Simulation summary

Ca3Pd (Pnma); r2SCAN; elastic tensor component C44: 8.5 GPa; elastic tensor component C55: 17.7 GPa; elastic tensor component C66: 19.8 GPa
O5OsSr2 (Pnma); r2SCAN; elastic tensor component C44: 62.3 GPa; elastic tensor component C55: 59.0 GPa; elastic tensor component C66: 55.4 GPa
Rh4Sc3 (R-3); r2SCAN; elastic tensor component C11: 234 GPa; elastic tensor component C12: 126 GPa; elastic tensor component C13: 113 GPa; elastic tensor component C33: 249 GPa; elastic tensor component C44: 34.3 GPa; elastic tensor component C14: -9.2 GPa
As4CrFe (P2/m); r2SCAN; elastic tensor component C46: -3.8 GPa
Br14FeZr6 (Cmce); r²SCAN+rVV10; elastic tensor component C44: 22.0 GPa; elastic tensor component C55: 19.8 GPa; elastic tensor component C66: 11.7 GPa
CoInS3Ta (P21/m); r2SCAN; elastic tensor component C44: 37.0 GPa; elastic tensor component C55: 25.8 GPa; elastic tensor component C66: 14.8 GPa; elastic tensor component C15: 9.9 GPa; elastic tensor component C25: 4.5 GPa; elastic tensor component C35: 31.2 GPa
C16H12N2NiO5 (P-1); r²SCAN+rVV10; elastic tensor component C11: 20.0 GPa; elastic tensor component C12: 11.9 GPa; elastic tensor component C13: 10.8 GPa; elastic tensor component C22: 25.0 GPa; elastic tensor component C23: 12.1 GPa; elastic tensor component C33: 29.1 GPa
HoMoO6Sr2 (P21/c); r²SCAN+U; elastic tensor component C11: 233 GPa; elastic tensor component C12: 128 GPa; elastic tensor component C13: 98.1 GPa; elastic tensor component C22: 228 GPa; elastic tensor component C23: 85.8 GPa; elastic tensor component C33: 266 GPa
CMn5Si (Cmcm); r2SCAN; elastic tensor component C44: 85.0 GPa; elastic tensor component C55: 116 GPa; elastic tensor component C66: 119 GPa
C6H10Cu4I4N8S2 (P-1); r²SCAN+rVV10; elastic tensor component C24: -0.5 GPa; elastic tensor component C25: -1.5 GPa; elastic tensor component C26: 0.9 GPa; elastic tensor component C34: 4.3 GPa; elastic tensor component C35: -1.3 GPa; elastic tensor component C36: 1.7 GPa
WO2F (Pc); r²SCAN+U; elastic tensor component C44: 44.4 GPa; elastic tensor component C55: 42.9 GPa; elastic tensor component C66: 164 GPa; elastic tensor component C15: 0.8 GPa; elastic tensor component C25: 0.6 GPa; elastic tensor component C35: 6.9 GPa
FeIrPtV (Pmmm); r2SCAN; elastic tensor component C11: 384 GPa; elastic tensor component C12: 173 GPa; elastic tensor component C13: 168 GPa; elastic tensor component C22: 354 GPa; elastic tensor component C23: 185 GPa; elastic tensor component C33: 349 GPa
AsO2 (Pnma); r²SCAN+rVV10; elastic tensor component C44: 16.8 GPa; elastic tensor component C55: 29.2 GPa; elastic tensor component C66: 14.1 GPa
Ca2Se3Sr (Immm); r²SCAN+rVV10; elastic tensor component C11: 95.0 GPa; elastic tensor component C12: 17.6 GPa; elastic tensor component C13: 40.8 GPa; elastic tensor component C22: 117 GPa; elastic tensor component C23: 17.6 GPa; elastic tensor component C33: 95.5 GPa
Ge2La6MnS14 (P3); r²SCAN and PBEsol+U; elastic tensor component C15: -1.5 GPa
F6NiRb2 (Fm-3m); r²SCAN+U; elastic tensor component C11: 34.9 GPa; elastic tensor component C12: 15.8 GPa; elastic tensor component C44: 10.8 GPa
InPt6Zn (P4/mmm); r2SCAN; elastic tensor component C11: 291 GPa; elastic tensor component C12: 197 GPa; elastic tensor component C13: 195 GPa; elastic tensor component C33: 288 GPa; elastic tensor component C44: 92.2 GPa; elastic tensor component C66: 92.9 GPa
BaMgMnS3 (Cmcm); r2SCAN; elastic tensor component C44: 14.4 GPa; elastic tensor component C55: 34.1 GPa; elastic tensor component C66: 34.4 GPa
CrSi3Ti4 (I4/mcm); r2SCAN; elastic tensor component C11: 301 GPa; elastic tensor component C12: 81.9 GPa; elastic tensor component C13: 53.4 GPa; elastic tensor component C33: 299 GPa; elastic tensor component C44: 72.7 GPa; elastic tensor component C66: 124 GPa
Mg4Ag2In3 (P-1); r2SCAN; elastic tensor component C24: -3.2 GPa; elastic tensor component C25: 0.4 GPa; elastic tensor component C26: -0.6 GPa; elastic tensor component C34: 4.4 GPa; elastic tensor component C35: -0.3 GPa; elastic tensor component C36: 0.3 GPa
C6H18B3Cl6N3Si3 (R3c); r²SCAN+rVV10; elastic tensor component C11: 20.8 GPa; elastic tensor component C12: 7.9 GPa; elastic tensor component C13: 5.6 GPa; elastic tensor component C33: 15.6 GPa; elastic tensor component C44: 4.4 GPa; elastic tensor component C14: 0.3 GPa
CuGaZn3 (Cmcm); r2SCAN; elastic tensor component C44: 53.8 GPa; elastic tensor component C55: 41.2 GPa; elastic tensor component C66: 72.4 GPa
C16H28Cl6MnN4 (P-1); r²SCAN+rVV10; elastic tensor component C11: 34.0 GPa; elastic tensor component C12: 13.2 GPa; elastic tensor component C13: 19.8 GPa; elastic tensor component C22: 27.8 GPa; elastic tensor component C23: 15.3 GPa; elastic tensor component C33: 39.3 GPa
Ba5Cr5O14 (C2/m); r²SCAN+U; elastic tensor component C46: -1.4 GPa
CaPt3Si2 (C2/m); r2SCAN; elastic tensor component C46: 4.0 GPa
IrTe6Ti2 (C2/m); r²SCAN+rVV10; elastic tensor component C11: 38.3 GPa; elastic tensor component C12: 16.0 GPa; elastic tensor component C13: 27.4 GPa; elastic tensor component C22: 97.0 GPa; elastic tensor component C23: 15.2 GPa; elastic tensor component C33: 52.7 GPa
Y6GaS5 (C2/m); r2SCAN; elastic tensor component C46: 23.9 GPa
NbCrP (Pnma); r2SCAN; elastic tensor component C44: 157 GPa; elastic tensor component C55: 125 GPa; elastic tensor component C66: 161 GPa
Se6Sn4Sr (P1); r²SCAN+rVV10; elastic tensor component C45: -0.2 GPa; elastic tensor component C46: 2.3 GPa; elastic tensor component C56: -3.2 GPa
C8H8EuNO9 (P-1); r²SCAN+rVV10; elastic tensor component C45: 2.4 GPa; elastic tensor component C46: -0.9 GPa; elastic tensor component C56: -1.2 GPa
K7Pt4(CN)16·6H2O (P-1); r²SCAN+rVV10; elastic tensor component C11: 36.4 GPa; elastic tensor component C12: 16.8 GPa; elastic tensor component C13: 15.4 GPa; elastic tensor component C22: 28.6 GPa; elastic tensor component C23: 19.8 GPa; elastic tensor component C33: 43.0 GPa
Bi2O5Ti (Cmc21); r2SCAN; elastic tensor component C11: 88.8 GPa; elastic tensor component C12: 43.2 GPa; elastic tensor component C13: 8.1 GPa; elastic tensor component C22: 98.8 GPa; elastic tensor component C23: -3.7 GPa; elastic tensor component C33: 83.4 GPa